At the r2SCAN meta-GGA level, tetragonal LaMnAgGe₂ (I4̄m2, #119) shows an absorption cross section per unit volume of a small sphere in water from 400 to 700 nm of 13 μm²/μm³ and an absorption cross section per unit volume of a small sphere in water from 700 to 1350 nm of 6.0 μm²/μm³.

According to r2SCAN meta-GGA, orthorhombic PtGa₂Al₆ (Immm, #71) has an average Bader charge of Pt of -4.57 e, an average Bader charge of Ga of -2.55 e and an average Bader charge of Al of 1.61 e.

At the r2SCAN meta-GGA level, monoclinic ZnBeSe₂ (Cm, #8) shows a theoretical bandgap energy of 3.01 eV.

According to DFT (PBEsol), O substituting for N (O_{N}) (site 2 of 6) in monoclinic Hf₆ZrCN₆ (Cm, #8) (1 out of 18) has a ΔE_sub of -1.02 eV.

According to r²SCAN+rVV10, monoclinic Hf₂TeS₆ (C2/m, #12) has an electron effective mass parallel to the layers of 0.48 mₑ, an electron effective mass for density of states calculations of 1.6 mₑ, an effective density of states at the conduction band edge at 300 K of 5e+19 cm^-3, a CB1–CB2 separation of 0.46 eV, a hole eff. mass of 1.2 mₑ and an effective hole mass in the layer plane of 1.0 mₑ.

At the HSE06 hybrid DFT level, In on Ga's site next to interstitial Ga in wurtzite GaN (P63mc) shows a binding energy of the complex for Fermi level at the valence band maximum (energy cost of separating the pair) of 0.18 eV, a binding energy of the complex for Fermi level in the middle of the gap (energy cost of separating the pair) of 0.18 eV and a binding energy of the complex for neutral defects (energy cost of separating the pair) of 0.16 eV.

At the SCAN+rVV10 level, the (010) surface of ScIn2N3 (Immm) (11.6 Å film) shows a surface IP of 4.32 eV.

According to HISS, orthorhombic Ru₂Pt (Immm, #71) has an atomic volume of 13.7 Å³ per atom.

At the r²SCAN+rVV10 with HSE06 band edges level, Ta₂O₅(100) [C2/c] contacted by Mo₂B(101) [I4/mcm] (remark: this method failed a lab check: a barrier's change between two metals on one substrate) shows an n-SBH of 0.85 eV and a p-SBH of 3.84 eV.

According to r2SCAN meta-GGA, orthorhombic Mg₂PaN₃ (Immm, #71) has an atomic volume of 12.5 Å³ per atom.

At the r2SCAN meta-GGA level, Ba4SrO5 (I4/m) shows an electronic part of the relative permittivity (ε_el) of 3.83, an ionic part of the relative permittivity of 47.6, an optical index n of 1.96, a birefringence of 0.004, a reflectance R (hν < E_g) of 0.105 and an electronic polarizability volume of 23.7 Å³ per formula unit.

At the r²SCAN+U level, trigonal CuMn₂O₆ (P3̄1m, #162) shows a N(E_F) of 0.41 per eV per atom.

At the r2SCAN meta-GGA level, tetragonal Ni₃Pt₂Au (P4/mmm, #123) shows a saturation magnetisation μ_0M_s of 0.47 T and an electron spin polarisation at ε_F of -66 %.

According to r²SCAN+rVV10, orthorhombic RaAuAmSe₃ (Cmcm, #63) has a Ra-site V_zz of 3.37 ×10²¹ V/m².

At the r²SCAN+rVV10 level, cubic Cs₂LiCmI₆ (Fm3̄m, #225) shows a 5p orbital population per Cs atom (occupied states) of 6.0, a mean energy of the filled cesium 5p states measured from the valence band edge of -7.49 eV, a per-atom curium 6d orbital population (occupied states) of 2.0, a per-atom curium 5f orbital population (occupied states) of 7.2, a center of gravity of occupied Cm 5f states relative to the valence band edge E_v of -2.52 eV and a 5p orbital population per I atom (occupied states) of 5.5.

At the r²SCAN+rVV10 level, NbAsO4 (P-1) shows an electron effective mass parallel to the layers of 1.8 mₑ, an electron effective mass for density of states calculations of 3.8 mₑ, an effective density of states at the conduction band edge at 300 K of 1.9e+20 cm^-3, a CB1–CB2 separation of 0.34 eV, a hole eff. mass of 2.5 mₑ and an effective hole mass in the layer plane of 2.3 mₑ.

At the HSE06 hybrid DFT level, Ca substituting for Mg (Ca_{Mg}) (site 2 of 2) in rhombohedral Mg₂ScWO₆ (R3, #146) (1 out of 8) (remark: doubtful: the cells may be in different spin or electronic states, so their differences needn't come from the stated change) shows a density of states within about 0.4 eV of the Fermi energy of 0.316 states/eV per atom.

According to r2SCAN meta-GGA, tetragonal Sc₂Ni₂Sn (P4/mbm, #127) has a root-mean-square displacement of Sc along one axis at 298 K of 0.085 angstrom, a root-mean-square displacement of Ni along one axis at 298 K of 0.096 angstrom and a root-mean-square displacement of Sn along one axis at 298 K of 0.081 angstrom.

According to r²SCAN+rVV10 with HSE06 band edges, InGaN₂(010) [Pmc2₁] [wurtzite (10-10)] contacted by C(0001) [P6₃/mmc] (remark: this method failed a lab check: a barrier's change between two metals on one substrate) has an n-SBH of 0.78 eV and a p-SBH of 0.81 eV.

At the r2SCAN meta-GGA level, Heusler MgNi₂In shows an unscreened plasma frequency of 6.6 eV, a Fermi-surface rms of the electron group velocity of 0.66 ×10⁶ m/s, a N(E_F) for both spins of 0.55 per eV per atom, an Eliashberg coupling constant λ of 0.24, a transport electron-phonon coupling constant of 0.26 and a phonon energy at 50% of the integrated transport EPC strength λ_tr of 14 meV.

According to r²SCAN+rVV10, TiSi₂(111) [Fddd] on Ca₃SnO(100) [Pm3̄m] has a shortest film–substrate distance of 1.73 angstrom and a potential step due to the interface dipole of 2.54 eV.

According to r²SCAN+DMFT at 600 K, tetragonal Sr₂CoN₂ (I4/mmm, #139) (double counting: following, bands: r2scan, kelvin: 600) has a relative DMFT spectral weight of the magnetic ions at the poorer gap edge (taken as 0 for no gap or a gap set by a wide band) of 39 %.

At the r²SCAN+rVV10 with HSE06 band edges level, Sn on Sb's site in BiSbTe3 (R3m) (in the growth that favours it most) shows a defect formation energy with E_F halfway between the VBM and CBM of -0.08 eV.

At the r²SCAN+rVV10 shifted to the HSE06 gap level, trigonal Li₂PoBr₆ (P3̄1m, #162) shows a refractive index perpendicular to the c axis at 589 nm of 2.45 and a RI at 589 nm (along c) of 2.36.

At the r²SCAN shifted to the HSE06 gap with spin–orbit coupling level, Rb3LaBi2S6 (C2/m) shows a theoretical absorption onset energy minus bandgap of 0.21 eV, a photon energy hν at the 10 per micron onset of direct absorption of 2.68 eV, a coefficient of direct absorption for 589 nm light of 0.00 per μm and an ideal solar cell efficiency for a 0.5 μm thick absorber with direct absorption only of 11.9 %.

According to DFT (PBEsol), a (105)-oriented tetragonal MoB surface (I4₁/amd, #141) has a surface energy σ of 3.36 J/m2.

At the HSE06+BSE level, monoclinic ScClBr₂ (C2/m, #12) shows an exciton binding energy (lowest direct state) of 1.139 eV, a photon energy of the first optically allowed exciton resonance of 3.328 eV and a n_BSE(589 nm) of 2.110.

According to r2SCAN meta-GGA, VRh3 on Ge(001) has an interface energy per unit area of 0.08 J/m2.

According to r2SCAN meta-GGA, tetragonal Na₂SnF₆ (P4₂/mnm, #136) has an α_e of 4.47, a binding energy of the electron polaron of 212 meV, an electron polaron mass of 2.1 mₑ, a dimensionless Fröhlich hole–phonon coupling constant of 12.9 and an effective longitudinal optical phonon frequency of 44 meV.

At the r2SCAN meta-GGA level, Ca2MgPtO6 (P21/c) (at 300 K) shows a lattice thermal conductivity of 5.3 W/(m·K), a monoisotopic lattice thermal conductivity of 5.3 W/(m·K), a κ_lat (grain size 100 nm) of 3.7 W/(m·K), a lattice contribution to the thermal diffusivity of 1.9 mm²/s, a constant-volume heat capacity of 2.83 MJ/(m³ K) and a heat-capacity-weighted phonon–phonon linewidth in per cent of frequency of 2.0.

At the HSE06 hybrid DFT level, N substituting for C neighboring a vacant C site (N_{C}–Va_{C}) in 4H-SiC shows a binding energy of the complex for Fermi level at the valence band maximum (energy cost of separating the pair) of -0.87 eV, a binding energy of the complex for Fermi level in the middle of the gap (energy cost of separating the pair) of -0.12 eV, a binding energy of the complex for Fermi level at the conduction band minimum (energy cost of separating the pair) of 1.76 eV and a binding energy of the complex for neutral defects (energy cost of separating the pair) of 1.55 eV.

According to r²SCAN+rVV10, Cs3TlSb2 (Ibam) has an energy above the convex hull of 29 meV/atom, an energy of cohesion of 2.22 eV per atom, a mass density of 5.01 g cm⁻³ and a formation energy per atom including spin-orbit coupling of -0.514 eV per atom.